DFT results

Task: estimate the DFT (r2SCAN) result for monoclinic WTiO₅ [Cm].
Answer: unit-cell volume (14 atoms) 184.1 Å³

Task: estimate the DFT (r2SCAN) result for orthorhombic SnTaTi₂ [Ama2].
Answer: unit-cell volume 289.4 Å³ and number of atoms in the cell 16

Q: What does r²SCAN+U give for orthorhombic Cr₄K₃F₁₂ [Amm2]?
A: The cell volume V is 543.4 Å³ and the number of formula units Z is 2.

Task: estimate the DFT (r2SCAN) result for monoclinic Mo₄K₅O₁₄F [C2/c].
Answer: conventional cell volume 1594 Å³ and number of formula units Z 4

Task: estimate the DFT-PBEsol result for ScP [P63/mmc].
Answer: conventional cell volume (8 atoms) 147.5 Å³

Q: What does r²SCAN+D3(BJ)-ATM give for ZrWSn2Se6S2 [C2/m]?
A: The conventional cell volume is 603.8 Å³ and the number of atoms in the cell is 24.

Task: estimate the DFT (r2SCAN) result for tetragonal MnLiN [P4₂/mmc].
Answer: volume of the conventional unit cell 59.46 Å³ and number of formula units Z 2

Q: What does DFT-PBEsol give for tetragonal Pt₂TiTa [P4/mmm]?
A: The volume of the conventional unit cell is 63.74 Å³ and the number of atoms in the cell is 4.

Task: estimate the CHGNet 0.3.0 (machine-learned potential) result for monoclinic Al₂Se₃ [Cc].
Answer: volume of the conventional unit cell 512.2 Å³ and number of atoms in the cell 20

Q: What does AM05 give for cubic Rh₃Ce [Pm-3m]?
A: The volume of the conventional unit cell (Z = 1) is 63.60 Å³.

Task: estimate the DFT-PBEsol result for RbNaNiF4 [I4mm].
Answer: volume of the conventional unit cell 210.0 Å³ and number of formula units Z 2

Task: estimate the DFT (r2SCAN) result for rhombohedral TaNaO₃ [R-3c].
Answer: unit cell volume (hexagonal axes) 354.6 Å³ and number of atoms in the cell 30

Q: What does r²SCAN+rVV10 give for YRu3P4 [Cmcm]?
A: The unit cell volume is 498.6 Å³ and the number of atoms in the cell is 32.

Task: estimate the MACE-MPA-0 (machine-learned potential) result for CoNiGeSi [Pmc21].
Answer: unit cell volume (8 atoms) 101.0 Å³

Task: estimate the r²SCAN+U result for MnP3O9 [Cc].
Answer: unit cell volume 1908 Å³, number of formula units Z 12 and volume per atom 12.23 Å³

Task: estimate the hybrid DFT (HSE06) result for rhombohedral AlGaO₃ [R3c].
Answer: cell volume V (hexagonal axes) 270.6 Å³ and number of formula units Z 6